{"formula": "tetragonal Co₄PtNi₄", "sg": "I4/mmm, tetragonal", "xc": "r2SCAN", "total magnetic moment [μB per formula unit]": 10.73}
{"formula": "monoclinic GaNbO₄", "sg": "C2/m, monoclinic", "xc": "r²SCAN+rVV10", "net magnetic moment [μB per formula unit]": 0.00}
{"formula": "rhombohedral Cu₂ZrCl₆", "sg": "R-3, rhombohedral", "xc": "r²SCAN+rVV10", "magnetic moment [μB/formula unit]": 0.00}
{"formula": "hexagonal TaCo₃", "sg": "P6₃/mmc, hexagonal", "xc": "r2SCAN", "total spin moment [μB per formula unit]": 1.8}
{"formula": "Ca2ScNbO6", "sg": "R3", "xc": "r2SCAN", "magnetic moment per formula unit [μB]": 0.00}
{"formula": "cubic VO", "xc": "PBE", "remark": "in its own antiferromagnetic order", "magnetic moment [μB/formula unit]": 0.00}
{"formula": "rhombohedral KAg₆F₃", "sg": "R-3m, rhombohedral", "xc": "r2SCAN", "total spin moment [μB per formula unit]": 0.00}
{"formula": "orthorhombic Ba₅Sb₂O₂", "sg": "Ima2, orthorhombic", "xc": "r2SCAN", "magnetic moment per formula unit [μB]": 0.00}
{"formula": "monoclinic Rb₂HgZn₂GeTe₆", "sg": "P2₁, monoclinic", "xc": "r²SCAN+rVV10", "magnetic moment per formula unit [μB]": 0.00}
{"formula": "Li9Cr2F15", "sg": "C2/m", "xc": "r²SCAN+U", "remark": "the magnetic order is undecided", "magnetic moment [μB/formula unit]": 6.00}
{"formula": "AgP15", "sg": "P-1", "xc": "r²SCAN+rVV10", "magnetic moment [μB/formula unit]": 0.00}
{"formula": "orthorhombic ZrNbCoNiSi₂", "sg": "Pmn2₁, orthorhombic", "xc": "r2SCAN", "magnetic moment per formula unit [μB]": 0.00}